{"formula": "Tl2O2ClI", "sg": "Pmm2, no. 25", "xc": "vdW-DF2", "unit-cell volume [Å³]": 157.9, "number of formula units Z": 1}
{"formula": "FeRh", "sg": "Cmmm, no. 65", "xc": "LDA", "conventional cell volume (Z = 2) [Å³]": 49.78}
{"formula": "perovskite-type InSc3B", "xc": "PBE", "unit cell volume [Å³]": 103.0, "number of formula units Z": 1, "volume per atom [Å³]": 20.61}
{"formula": "montroydite (mercuric oxide)", "sg": "Pnma, no. 62", "xc": "r2SCAN", "unit-cell volume (8 atoms) [Å³]": 133.9, "volume per atom [Å³]": 16.74}
{"formula": "Ru5Zr2GeSi2", "sg": "P4/mbm, no. 127", "xc": "r2SCAN", "unit cell volume (Z = 2) [Å³]": 298.8, "volume per atom [Å³]": 14.94}
{"formula": "wurtzite ZnS", "sg": "P63mc", "xc": "CHGNet 0.3.0 (machine-learned potential)", "cell volume V (4 atoms) [Å³]": 81.15, "volume per atom [Å³]": 20.29}
{"formula": "GaZn2LiO4", "sg": "I-42m, no. 121", "xc": "PBEsol", "cell volume [Å³]": 180.2, "number of formula units Z": 2, "volume per atom [Å³]": 11.27}
{"formula": "OsVSb", "sg": "F-43m, no. 216", "xc": "AM05", "cell volume (Z = 4) [Å³]": 216.9}
{"formula": "ZrTe4", "sg": "P4/mcc, no. 124", "xc": "r2SCAN", "conventional cell volume [Å³]": 326.3, "number of formula units Z": 2}
{"formula": "Ga2PdCuSr", "sg": "I-4m2, no. 119", "xc": "r2SCAN", "volume of the unit cell [Å³]": 196.8, "number of atoms in the cell": 10, "volume per atom [Å³]": 19.68}
{"formula": "Li3SiS", "sg": "R-3m, no. 166", "xc": "r2SCANh", "unit cell volume (hexagonal axes) [Å³]": 479.4, "number of atoms in the cell": 30}
{"formula": "alpha-PbO2-type germanium dioxide", "xc": "PBEsol", "unit cell volume [Å³]": 110.8, "number of formula units Z": 4, "volume per atom [Å³]": 9.231}